VH2 (vanadium dihydride) in I4/mmm / r2SCAN meta-GGA / cell volume 39.60 Å³ / number of atoms in the cell 6 / volume per atom 6.600 Å³
Al3NAs2 in Imm2 / optB88-vdW / unit cell volume 222.9 Å³ / number of formula units Z 2
CoMn in Pm-3m / r²SCAN-L / unit cell volume (Z = 1) 23.03 Å³
Nb5Mo in Cmmm / OFR2 / volume of the unit cell 206.8 Å³ / number of atoms in the cell 12 / volume per atom 17.23 Å³
hexagonal tantalum disilicide / optB88-vdW / volume of the conventional unit cell 133.9 Å³ / number of formula units Z 3
Ti3(CN2)4 in P63/mmc / r2SCAN meta-GGA / unit-cell volume (30 atoms) 332.4 Å³
Sr3GaO in Pm-3m / OFR2 / volume of the unit cell (5 atoms) 131.4 Å³ / volume per atom 26.29 Å³
La4In2O in I4/mmm / HSE06 hybrid DFT / cell volume 423.5 Å³ / number of atoms in the cell 14
InAlSi2O6 in Fmm2 / r2SCAN meta-GGA / unit-cell volume 1390 Å³ / number of formula units Z 8 / volume per atom 17.38 Å³
Ta3In2Se6 in R32 / PET-MAD-S 1.6 (machine-learned potential) / unit-cell volume (hexagonal axes, 33 atoms) 797.5 Å³
BaSr2In3Sn3H3 in R3 / PBEsol+D3(BJ) / unit-cell volume (hexagonal axes) 833.0 Å³ / number of formula units Z 3
Ag2PbGeS4 in Aem2 / DFT (PBEsol) / unit cell volume 759.8 Å³ / number of formula units Z 4
ZnO in F-43m / PET-OMAD-S (machine-learned potential) / volume of the unit cell (8 atoms) 94.35 Å³
NH4Lu2Be2F11 in R3 / r2SCAN meta-GGA / volume of the unit cell (hexagonal axes, Z = 3) 652.8 Å³
Mo3MnGa2C2 in P3m1 / PET-OMat-S (machine-learned potential) / unit-cell volume (8 atoms) 102.9 Å³
shandite-type Ni3Sn2S2 in R-3m / DFT (PBEsol) / volume of the unit cell (hexagonal axes) 331.9 Å³ / number of atoms in the cell 21 / volume per atom 15.81 Å³